r2SCAN + spin-orbit coupling gives holes in Cu2S in P43212 (remark: The undoped crystal's own electrons and holes change the coefficient by 10 μV/K or more up to 10¹⁹ per cm³ at 900 K, and the second set's often at heavier doping and lower temperature too. Those values, of which some even have their sign reversed, hang on the gap, and on giving electrons and holes the same relaxation time. r2SCAN usually makes a gap too narrow) a 300 K Seebeck coefficient when doped to 1e+18 carriers per cubic centimeter of 683 uV/K, a 300 K Seebeck coefficient when doped to 1e+19 carriers per cubic centimeter of 485 uV/K, a 300 K Seebeck coefficient when doped to 1e+20 carriers per cubic centimeter of 295 uV/K and a 300 K Seebeck coefficient when doped to 1e+21 carriers per cubic centimeter of 138 uV/K.

r2SCAN + spin-orbit coupling gives electrons in ZrP2 in Pnma (remark: The undoped crystal's own electrons and holes change the coefficient by 10 μV/K or more up to 10²¹ per cm³ at 300 K, up to 10²¹ at 600 K and up to 10²¹ at 900 K, and the second set's often at heavier doping and lower temperature too. Those values hang on the overlap, and on giving electrons and holes the same relaxation time. r2SCAN can close a real gap. HSE06 gives these bands no gap) a 300 K Seebeck coefficient when doped to 1e+21 carriers per cubic centimeter of -8 uV/K.

r2SCAN + spin-orbit coupling predicts that holes in BiMgVO5 in P21/c has a 300 K Seebeck coefficient when doped to 1e+18 carriers per cubic centimeter of 760 uV/K, a 300 K Seebeck coefficient when doped to 1e+19 carriers per cubic centimeter of 562 uV/K, a 300 K Seebeck coefficient when doped to 1e+20 carriers per cubic centimeter of 364 uV/K and a 300 K Seebeck coefficient when doped to 1e+21 carriers per cubic centimeter of 167 uV/K.

r2SCAN + spin-orbit coupling predicts that electrons in the conduction band of CsTbS2 in R-3m, rhombohedral has a 300 K Seebeck coefficient when doped to 1e+18 carriers per cubic centimeter of -514 uV/K, a 300 K Seebeck coefficient when doped to 1e+19 carriers per cubic centimeter of -318 uV/K, a 300 K Seebeck coefficient when doped to 1e+20 carriers per cubic centimeter of -139 uV/K and a 300 K Seebeck coefficient when doped to 1e+21 carriers per cubic centimeter of -36 uV/K.

r2SCAN + spin-orbit coupling gives holes in SrCaZnAsP in Cmc21, orthorhombic (remark: The undoped crystal's own electrons and holes change the coefficient by 10 μV/K or more up to 10¹⁸ per cm³ at 900 K, and the second set's often at heavier doping and lower temperature too. Those values hang on the gap, and on giving electrons and holes the same relaxation time. r2SCAN usually makes a gap too narrow. HSE06 gives these bands a gap of 1.39 eV) a 300 K Seebeck coefficient when doped to 1e+18 carriers per cubic centimeter of 428 uV/K, a 300 K Seebeck coefficient when doped to 1e+19 carriers per cubic centimeter of 243 uV/K, a 300 K Seebeck coefficient when doped to 1e+20 carriers per cubic centimeter of 104 uV/K and a 300 K Seebeck coefficient when doped to 1e+21 carriers per cubic centimeter of 40 uV/K.

HSE06 + spin-orbit coupling gives electrons in the conduction band of barium molybdate(VI) in I41/amd, tetragonal a 300 K Seebeck coefficient when doped to 1e+18 carriers per cubic centimeter of -501 uV/K, a 300 K Seebeck coefficient when doped to 1e+19 carriers per cubic centimeter of -305 uV/K, a 300 K Seebeck coefficient when doped to 1e+20 carriers per cubic centimeter of -130 uV/K and a 300 K Seebeck coefficient when doped to 1e+21 carriers per cubic centimeter of -33 uV/K.

HSE06 + spin-orbit coupling predicts that holes in Mg4TeSe2S in P-4m2, tetragonal has a 300 K Seebeck coefficient when doped to 1e+18 carriers per cubic centimeter of 650 uV/K, a 300 K Seebeck coefficient when doped to 1e+19 carriers per cubic centimeter of 452 uV/K, a 300 K Seebeck coefficient when doped to 1e+20 carriers per cubic centimeter of 258 uV/K and a 300 K Seebeck coefficient when doped to 1e+21 carriers per cubic centimeter of 79 uV/K.

HSE06 + spin-orbit coupling predicts that holes in sodium zinc orthosilicate in Pc, monoclinic (remark: The holes are so heavy that they may hop rather than move in bands, which the calculation assumes) has a 300 K Seebeck coefficient when doped to 1e+18 carriers per cubic centimeter of 745 uV/K, a 300 K Seebeck coefficient when doped to 1e+19 carriers per cubic centimeter of 547 uV/K, a 300 K Seebeck coefficient when doped to 1e+20 carriers per cubic centimeter of 350 uV/K and a 300 K Seebeck coefficient when doped to 1e+21 carriers per cubic centimeter of 163 uV/K.

HSE06 + spin-orbit coupling gives electrons in CuC4ONH7Cl in C2/m a 300 K Seebeck coefficient when doped to 1e+18 carriers per cubic centimeter of -662 uV/K, a 300 K Seebeck coefficient when doped to 1e+19 carriers per cubic centimeter of -464 uV/K, a 300 K Seebeck coefficient when doped to 1e+20 carriers per cubic centimeter of -270 uV/K and a 300 K Seebeck coefficient when doped to 1e+21 carriers per cubic centimeter of -102 uV/K.

HSE06 + spin-orbit coupling predicts that holes in Ge5Se4S in C2/m, monoclinic has a 300 K Seebeck coefficient when doped to 1e+18 carriers per cubic centimeter of 218 uV/K, a 300 K Seebeck coefficient when doped to 1e+19 carriers per cubic centimeter of 89 uV/K and a 300 K Seebeck coefficient when doped to 1e+20 carriers per cubic centimeter of 38 uV/K.

HSE06 + spin-orbit coupling predicts that holes in Ag2HgSnTeS3 in Cm, monoclinic has a 300 K Seebeck coefficient when doped to 1e+18 carriers per cubic centimeter of 572 uV/K, a 300 K Seebeck coefficient when doped to 1e+19 carriers per cubic centimeter of 375 uV/K, a 300 K Seebeck coefficient when doped to 1e+20 carriers per cubic centimeter of 191 uV/K and a 300 K Seebeck coefficient when doped to 1e+21 carriers per cubic centimeter of 51 uV/K.

r2SCAN + spin-orbit coupling predicts that electrons in the conduction band of WMoO6 in Amm2, orthorhombic has a 300 K Seebeck coefficient when doped to 1e+18 carriers per cubic centimeter of -508 uV/K, a 300 K Seebeck coefficient when doped to 1e+19 carriers per cubic centimeter of -322 uV/K, a 300 K Seebeck coefficient when doped to 1e+20 carriers per cubic centimeter of -184 uV/K and a 300 K Seebeck coefficient when doped to 1e+21 carriers per cubic centimeter of -50 uV/K.